In5BN6 in P31m
functional: r2SCAN
cell volume V: 161.4 Å³
number of formula units Z: 1

GaBNP in #156
functional: PBE
cell volume V (4 atoms): 48.10 Å³